DFT results

AgCd2SbSe4 [Cm] by PET-OMat-S (machine-learned potential) → energy of formation -0.35 eV per atom
CdIn2Te4 [R-3m], (0001) surface by r²SCAN+rVV10 → work function 5.64 eV
LaPdAlGe₂ [I4̄m2] by DFT (r2SCAN) → volume 19.6 Å³ per atom
Sc₃PtO [Cmcm] by DFT (r2SCAN) → energy of formation -1.89 eV per atom
Zr₂Cu₃AgSi₄ [C222] by DFT (LDA) → computed band gap 0.00 eV
NbVO4F2 [P63/mmc] by r²SCAN+rVV10 → volume 16.4 Å³ per atom
HfZrTi2Se8, sheet, -0.5% uniaxial strain in its plane, at right angles to a shortest lattice vector by DFT (LDA) → work function 5.57 eV
Y5Mn2Te2 [Cmcm] by r²SCAN+rVV10 → net moment 0.00 μB per atom
Sr₂Co₂P₂N [C2/m] by DFT (r2SCAN) → states at the Fermi level per eV per atom of its element (Sr 4d) 0.098, states at the Fermi level per eV per atom of its element (Co 3d) 0.39, states at the Fermi level per eV per atom of its element (P 3p) 0.20, states at the Fermi level per eV per atom of its element (N 2p) 0.15
PtNi2 [Cmcm] by DFT (PBEsol) (remark: without LO-TO splitting) → top optical phonon 257 cm⁻¹
TaWSe₃Te [P3m1] by r²SCAN+D3(BJ) → density of states within about 0.2 eV of the Fermi level 0.490 states/eV per atom
Sr₂FeGeO₆ [Fm3̄m] by r²SCAN+U → colour CIELAB (L*) 40, colour CIELAB (a*) 10, colour CIELAB (b*) -15, colour CIELAB (C*) 18